Calculated properties

Formula & Theory & Remark & Result \\
\hline
amorphous Ge$_{31}$S$_{36}$Te$_{33}$ & r²SCAN+rVV10 & a learned potential made the glass & harmonic lattice specific heat C$_V$ at 100 K 0.208 J g⁻¹ K⁻¹; harmonic lattice specific heat C$_V$ at 150 K 0.253 J g⁻¹ K⁻¹; harmonic lattice specific heat C$_V$ at 200 K 0.279 J g⁻¹ K⁻¹; harmonic lattice specific heat C$_V$ at 250 K 0.294 J g⁻¹ K⁻¹; harmonic lattice specific heat C$_V$ at room temperature 0.303 J g⁻¹ K⁻¹; harmonic lattice specific heat C$_V$ at 400 K 0.313 J g⁻¹ K⁻¹ \\
amorphous Si$_{0.38}$Ca$_{0.35}$B$_{0.27}$O$_x$N$_y$ (N/(N+O) = 0.19) & r²SCAN+rVV10 & a learned potential made the glass & harmonic lattice specific heat C$_V$ at 500 K 0.965 J g⁻¹ K⁻¹; harmonic lattice specific heat C$_V$ at 600 K 1.02 J g⁻¹ K⁻¹ \\